{"compound": "Ag4AuO32Ru3S8", "space_group": "C2/m", "method": "r²SCAN", "volume of the unit cell [Å³]": 1253, "number of atoms in the cell": 96}
{"compound": "LiPS2Se", "space_group": "C2/m", "method": "r²SCAN", "volume of the unit cell [Å³]": 439.6, "number of atoms in the cell": 20}
{"compound": "sodium aluminum double tungstate", "space_group": "P-3m1", "method": "r²SCAN", "volume of the unit cell (12 atoms) [Å³]": 167.4}
{"compound": "MgCrO4", "space_group": "Cmcm", "method": "r2SCAN+U", "volume of the unit cell (24 atoms) [Å³]": 289.4, "volume per atom [Å³]": 12.06}
{"compound": "AlB3N3P", "space_group": "R3m", "method": "MACE-MPA-0 (machine-learned potential)", "volume of the unit cell (hexagonal axes, Z = 3) [Å³]": 204.0, "volume per atom [Å³]": 8.499}
{"compound": "V5CrGe2 (vanadium chromium germanide)", "space_group": "P-4m2", "method": "r²SCAN", "volume of the unit cell (Z = 1) [Å³]": 104.8}
{"compound": "Sn2Te", "space_group": "C2/m", "method": "GGA-PBEsol", "volume of the unit cell (24 atoms) [Å³]": 716.3}
{"compound": "Mo2Rh", "space_group": "Cmme", "method": "HISS", "volume of the unit cell (Z = 4) [Å³]": 177.0, "volume per atom [Å³]": 14.75}
{"compound": "iron(II) orthosilicate olivine", "method": "r²SCAN", "volume of the unit cell (28 atoms) [Å³]": 303.8}
{"compound": "Ge", "space_group": "P43212", "method": "GFN1-xTB (tight binding)", "volume of the unit cell [Å³]": 268.6, "number of atoms in the cell": 12}
{"compound": "La3CoAl3Ge2", "space_group": "P-62m", "method": "r²SCAN", "volume of the unit cell [Å³]": 199.5, "number of atoms in the cell": 9}
{"compound": "ordered YSc0.5In0.5N2", "space_group": "Cm", "method": "GGA-PBE", "volume of the unit cell (16 atoms) [Å³]": 216.8}
{"compound": "magnesium monosulfide", "space_group": "P63mc", "method": "PET-OMat-S (machine-learned potential)", "volume of the unit cell [Å³]": 369.5, "number of atoms in the cell": 16}
{"compound": "nickel(II) metavanadate", "space_group": "Pmc21", "method": "r2SCAN+U", "volume of the unit cell [Å³]": 224.1, "number of atoms in the cell": 18}
{"compound": "BP2Ti6", "space_group": "P-62m", "method": "r²SCAN", "volume of the unit cell (9 atoms) [Å³]": 125.6, "volume per atom [Å³]": 13.96}
{"compound": "SrRu2O4 (strontium ruthenium oxide)", "space_group": "Pnma", "method": "r²SCAN", "volume of the unit cell (Z = 4) [Å³]": 322.8, "volume per atom [Å³]": 11.53}
{"compound": "pentavanadium octasulfide", "space_group": "C2/m", "method": "r²SCAN", "volume of the unit cell (Z = 2) [Å³]": 452.1, "volume per atom [Å³]": 17.39}
{"compound": "CaNPZn", "space_group": "P4/nmm", "method": "vdW-DF-cx", "volume of the unit cell [Å³]": 124.0, "number of atoms in the cell": 8}
{"compound": "terbium tetraboride", "space_group": "P4/mbm", "method": "RPBE", "volume of the unit cell [Å³]": 208.4, "number of formula units Z": 4}
{"compound": "intermetallic La3CuAg3", "space_group": "Imm2", "method": "r²SCAN", "volume of the unit cell [Å³]": 367.2, "number of formula units Z": 2, "volume per atom [Å³]": 26.23}
{"compound": "Au2Cu2SnSb", "space_group": "R3m", "method": "rev-vdW-DF2", "volume of the unit cell (hexagonal axes) [Å³]": 365.1, "number of formula units Z": 3, "volume per atom [Å³]": 20.28}
{"compound": "CaYbNi2H4 (calcium ytterbium nickel hydride)", "space_group": "P4/mmm", "method": "r²SCAN", "volume of the unit cell (8 atoms) [Å³]": 82.72}
{"compound": "Rb2PdSe2 (rubidium palladium selenide)", "space_group": "Immm", "method": "r²SCAN", "volume of the unit cell [Å³]": 296.1, "number of formula units Z": 2}
{"compound": "CaGaHSi", "space_group": "P3m1", "method": "GGA-PBE", "volume of the unit cell [Å³]": 69.21, "number of atoms in the cell": 4}
{"compound": "Hg5S4Te", "space_group": "I-4", "method": "LDA", "volume of the unit cell [Å³]": 533.1, "number of atoms in the cell": 20}
{"compound": "NSeTiZr", "space_group": "R3m", "method": "LDA", "volume of the unit cell (hexagonal axes, 12 atoms) [Å³]": 168.1, "volume per atom [Å³]": 14.00}
{"compound": "Cd3S2Te", "space_group": "P3m1", "method": "optB88-vdW+U", "volume of the unit cell [Å³]": 173.6, "number of atoms in the cell": 6}
{"compound": "intermetallic TiTaNbRh", "space_group": "F-43m", "method": "MACE-MPA-0 (machine-learned potential)", "volume of the unit cell (Z = 4) [Å³]": 263.6, "volume per atom [Å³]": 16.48}
{"compound": "BaNiCl6 (barium nickel chloride)", "space_group": "R-3m", "method": "LDA", "volume of the unit cell (hexagonal axes, Z = 3) [Å³]": 522.1}
{"compound": "AgLaOS", "space_group": "P4/nmm", "method": "r2SCAN+rVV10", "volume of the unit cell (8 atoms) [Å³]": 148.0}
{"compound": "Li2TaNbO6 (lithium tantalum niobium oxide)", "space_group": "R3", "method": "GGA-PBEsol", "volume of the unit cell (hexagonal axes) [Å³]": 315.2, "number of formula units Z": 3}
{"compound": "PNbS4", "space_group": "I-4", "method": "GGA-PBE", "volume of the unit cell (Z = 2) [Å³]": 329.4}